Within HSE06+BSE, TlCdFCl2 (P21/m) is found to have a lowest direct exciton binding energy of 0.690 eV and an index of refraction at 589 nm (excitons included) of 2.082.
Within r2SCAN meta-GGA, the 155Gd Mössbauer spectrum of Gd3CmZr4O14 (R-3m) is found to have a gadolinium isomer shift δ_IS (rel. to source in SmPd3 matrix) of 0.63 mm/s, a quadrupolar coupling constant at the Gd nucleus of -9.21 mm/s, a V_zz(Gd) of -20.9 ×10²¹ V/m² and a Gd-site field-gradient asymmetry parameter of 0.04.
Within r2SCAN+SOC, thorium diarsenide (Pnma) (remark: The undoped crystal's own electrons and holes change the coefficient by 10 μV/K or more up to 10²⁰ per cm³ at 300 K, up to 10²⁰ at 600 K and up to 10²⁰ at 900 K, and the second set's often at heavier doping and lower temperature too. Those values hang on the overlap, and on giving electrons and holes the same relaxation time. r2SCAN can close a real gap. HSE06 gives these bands no gap) is found to have an intrinsic Seebeck coefficient along the a axis at room temperature of 3 μV/K, an intrinsic Seebeck coefficient along the a axis at 600 K of -8 μV/K, an intrinsic Seebeck coefficient along the a axis at 900 K of -15 μV/K, an undoped thermopower at room temperature with ∇T along b of 40 μV/K, an undoped thermopower at 600 K with ∇T along b of 56 μV/K and an undoped thermopower at 900 K with ∇T along b of 48 μV/K.
cesium tetrachlorochromate(II) (I4/mmm) was studied in r2SCAN+U+rVV10, where its real part ε_1 of the complex permittivity for 633 nm light equals 2.2 and its ε″(633 nm) equals 0.07.
Pm-3m Cu3Au(100) on R-3m NaHF2(01-12) was studied in r2SCAN+rVV10 with HSE06 band edges (remark: this method failed a lab check: a barrier's change between two metals on one substrate), where its Schottky barrier Φ_n equals 3.01 eV and its Schottky barrier Φ_p equals 6.40 eV.
Within r2SCAN+rVV10, CsRbHgCl4 (P21/m) is found to have an absolute value of the nuclear quadrupole coupling constant of rubidium of 12.0 MHz and a Rb NQR frequency ν_NQR (highest line) of 6.38 MHz.
Within r2SCAN+SOC, Ag3BiCd2O6 (C2/m) (remark: The undoped crystal's own electrons and holes change the coefficient by 10 μV/K or more up to 10²¹ per cm³ at 300 K, up to 10²¹ at 600 K and up to 10²¹ at 900 K, and the second set's often at heavier doping and lower temperature too. Those values, of which some even have their sign reversed, hang on the overlap, and on giving electrons and holes the same relaxation time. r2SCAN can close a real gap. HSE06 gives these bands a gap of 0.76 eV) is found to have an intrinsic Seebeck coefficient at room temperature with DOS scattering of -65 μV/K, an intrinsic Seebeck coefficient at 600 K with DOS scattering of -63 μV/K and an intrinsic Seebeck coefficient at 900 K with DOS scattering of -62 μV/K.
Within SevenNet-0 (machine-learned potential), SrSnHf2O6 (P4/mmm) is found to have a lowest Γ-point phonon frequency excluding acoustic modes (imaginary reported as negative) of -165.8 1/cm.
ordered Hf0.5Ti0.5GeO4 (I-4m2) was studied in r2SCAN meta-GGA, where its V_zz(Hf) equals 33.5 ×10²¹ V/m², its Hf-site field-gradient asymmetry parameter equals 0.00, its absolute value of the nuclear quadrupole coupling constant of hafnium equals 2727 MHz, its Hf NQR frequency ν_NQR (highest line) equals 584 MHz, its V_zz(Ti) equals 4.59 ×10²¹ V/m² and its Ti-site field-gradient asymmetry parameter equals 0.00.
ordered ScGa0.25Al0.75 (R-3m) was studied in r2SCAN meta-GGA, where its orbital-resolved DOS at E_F for Sc 3d (eV⁻¹ per Sc atom) equals 0.51, its orbital-resolved DOS at E_F for Ga 4s (eV⁻¹ per Ga atom) equals 0.031, its orbital-resolved DOS at E_F for Ga 4p (eV⁻¹ per Ga atom) equals 0.10 and its orbital-resolved DOS at E_F for Al 3p (eV⁻¹ per Al atom) equals 0.10.
a Zr5AuIn2(101) slab (P4/mmm) was studied in DFT (PBEsol), where its electron work function equals 3.83 eV.
vanadium(II) phosphate (P21/c) was studied in r2SCAN+U, where its V_zz(P) equals -1.47 ×10²¹ V/m² and its P-site field-gradient asymmetry parameter equals 0.76.
Within r2SCAN meta-GGA, Li2NpMo2O10 (P-1) is found to have an energy separation to the next valence band of the same spin of 1.18 eV and an energy distance to the opposite-spin VBM of 0.92 eV.
Within r2SCAN meta-GGA, a Ba4Cu3Ge20 clathrate(111) slab (terminated by Ge over 3 Ge) is found to have an electron work function of 4.45 eV.
Within DFT (PBEsol), Sc_Ga^0 in ScZrCu4Ga2 (P-6m2) (32-atom cell, from the pure elements) is found to have a formation enthalpy of 1.29 eV.
Gd3WO6Cl3 (P63/m) (at 600 K) was studied in r2SCAN meta-GGA, where its median speed of heat-carrying phonons along the lowest-κ direction equals 1.7 km/s and its κ-weighted median phonon lifetime for transport along the least conductive direction equals 4.3 ps.
Within r2SCAN meta-GGA, KUBS4 (P21/m) is found to have a 300 K effective density of valence-band states N_V of 6e+20 per cm³, an energy separation to the next valence band of the same spin of 0.00 eV and an energy distance to the opposite-spin VBM of 0.51 eV.
ordered CaZr0.5Ti0.5GeO5 (P-1) (at 600 K) was studied in r2SCAN meta-GGA, where its cubic-to-harmonic force ratio in percent at classical thermal displacements equals 22, its four-phonon percentage of the total scattering rate of heat-carrying phonons equals 21 and its 100 × κ_C/(κ_P + κ_C) equals 43.
Within r2SCAN meta-GGA, Ta2CrFe (Fm-3m) is found to have an elastic stiffness constant C11 of 447 GPa, an elastic stiffness constant C12 of 125 GPa and an elastic stiffness constant C44 of 86.4 GPa.
Within HSE06 hybrid DFT, Cu_Zn^0 (site 3 of 3) in Cu6Zn6In (C2/m) (26-atom cell) is found to have an electronic density of states near the Fermi level (within about 0.4 eV) of 0.197 states/eV per atom.
Within r2SCAN meta-GGA, Nd2Ni12P7 (P-6) (remark: −1.42 eV on another face) is found to have a F adsorption energy (r2SCAN) of -2.33 eV.
Within r2SCAN meta-GGA, Ca2Zn6Sn3 (P-62m) is found to have a bulk resistivity times mean free path along the axis where the product is largest of 46.4 ×10⁻¹⁶ Ω m².
Within r2SCAN meta-GGA, thulium phosphide (Fm-3m) is found to have an unscreened Drude plasma frequency ħω_p of 2.05 eV, an energy of the lowest-lying plasmon of 17.15 eV, a fraction of incident sunlight absorbed by an opaque specimen of 63 %, a visible light transmission (VLT) through a 10 nm film of 41 % and a mean imaginary dielectric constant ε₂ due to interband transitions at wavelengths of 800 to 2500 nm of 5.9.
Diffusion of interstitial As in zinc-blende ZnSe (q=-1) was studied in RPA+ on r2SCAN's orbitals (remark: In r2SCAN, at the highest saddle, a mostly filled level lies 0.18 eV above the host's conduction edge, so with that method's gap the defect may not hold this charge there; this method missed its lab check), where its migration barrier in all three dimensions equals 0.76 eV.
Al vacancy in Ca2Al2O5 (Fmmm) (site 8g at 0.32 0 0) was studied in r2SCAN with HSE06 band edges, where its no-phonon line energy for electron trapping by the defect in charge state -2 equals 3.14 eV, its reorganization energy for electron capture by the q = -2 defect equals 1.41 eV, its mean phonon energy E_ph for capture of an electron by the -2 charge state equals 59 meV, its Huang–Rhys factor (lower bound) for electron capture in the -2 charge state equals 24.1, its configuration-coordinate crossing-point barrier for electron capture by the -2 charge state equals 0.52 eV and its photoluminescence peak energy for radiative recombination of a conduction-band electron with the defect in charge state -2 equals 1.72 eV.
Within r2SCAN+rVV10, a film of tetragonal molybdenum dioxide (100) on rhombohedral gallium oxide (01-12) (remark: this method failed a lab check: work of separation) is found to have a work of separation of 2.20 J m-2.
Within r2SCAN+D3(BJ), Pb_Sn (next to 3 S and 3 Se) in ordered VSnS2.5Se1.5 (Pm) (1 in 4) (remark: doubtful: the cells may differ in a second way, such as a distortion that only some of them made, so their differences needn't come from the stated change) is found to have an electronic density of states near the Fermi level (within about 0.4 eV) of 0.427 states/eV per atom, a spin polarisation of the electronic states near the Fermi level of 59.76 %, a M_tot per cell of 3.695 μB and a largest single-site spin moment (m_max) of 1.269 μB.
Sc3AsSe2 (Immm) was studied in r2SCAN meta-GGA, where its mass density equals 4.97 g cm⁻³, its formation energy with respect to competing phases equals 6 meV atom⁻¹, its cohesion energy equals 5.11 eV atom⁻¹ and its total density of states (TDOS) at E_F equals 0.49 per eV per atom.
Within r2SCAN+SOC, p-type transport in ordered LaGa0.5Al0.5O3 (C2/m) is found to have a thermopower S with 1e+18 carriers/cm³ at 900 K of 872 μV/K, a thermopower S with 1e+19 carriers/cm³ at 900 K of 674 μV/K, a thermopower S with 1e+20 carriers/cm³ at 900 K of 475 μV/K and a thermopower S with 1e+21 carriers/cm³ at 900 K of 278 μV/K.
Within r2SCAN with HSE06 band edges, Ta on AlSb(110) (remark: this method failed a lab check: a barrier's change between two contacts on one III–V crystal; this method failed a lab check: a barrier's change between two nitrides or other such compounds on Si or Ge) is found to have a Schottky barrier Φ_n of 0.87 eV and a Schottky barrier Φ_p of 0.70 eV.
NbSi (F-43m) was studied in r2SCAN meta-GGA, where its volume per atom equals 23.8 Å³/atom.
Within rev-vdW-DF2, ordered In0.125Ga0.875Se0.625S0.375 (P3m1) (-3% biaxial strain in the (0001) plane) is found to have a volume per atom of 23.3 Å³/atom.